Simulation summary

| compound | space group | theory | energy separation ΔE to the next valence band [eV] |
|---|---|---|---|
| NaTl₅I₆ | #12 | r²SCAN+rVV10 | 0.08 |
| BaDy₂O₄ | #62 | DFT-r2SCAN | 0.00 |
| C₈H₈AgF₃N₄O₃S | #2 | r²SCAN+rVV10 | 0.48 |
| RbNa3Pa4O12 | Im-3 | DFT-r2SCAN | 0.00 |
| PbAsO2F | Cmcm | DFT-r2SCAN | 1.32 |
| Na₅AuAs₂ | #166 | DFT-r2SCAN | 0.00 |
| LiSiB₆ | #64 | DFT-r2SCAN | 0.00 |
| Na₂TmWO₄(PO₄) | #73 | DFT-r2SCAN | 0.00 |
| RbVWO₆ | #149 | DFT-r2SCAN | 0.34 |
| C₁₂H₁₀N₄O₃ | #2 | r²SCAN+rVV10 | 0.11 |
| NbRhGe | #216 | DFT-r2SCAN | 1.62 |
| C₉H₁₀ClCuNO₃P | #2 | r²SCAN+rVV10 | 0.02 |
| C17H15BF2N2O2 | P-1 | r²SCAN+rVV10 | 0.09 |
| Cs5HBr4 | I4/mmm | r²SCAN+rVV10 | 1.93 |
| CsTiSe₂S | #2 | r²SCAN+rVV10 | 0.29 |
| TlSr₂Al₂F₁₁ | #139 | DFT-r2SCAN | 1.14 |
| C₂H₃AgN₄ | #15 | r²SCAN+rVV10 | 0.00 |
| MgIn₂SnBr₆ | #146 | r²SCAN+rVV10 | 0.02 |
| γ-glycine (C₂H₅O₂N) | - | r²SCAN+rVV10 | 0.00 |
| C₆H₁₄O₆ | #4 | r²SCAN+rVV10 | 0.00 |
| Er₅(BO₃)₂F₉ | #15 | DFT-r2SCAN | 0.00 |
| Cs₂NaGaCl₆ | #164 | r²SCAN+rVV10 | 0.01 |
| NaMoO₂(PO₄) | #14 | DFT-r2SCAN | 0.00 |
| CsDyZnSe3 | Cmcm | r²SCAN+rVV10 | 0.06 |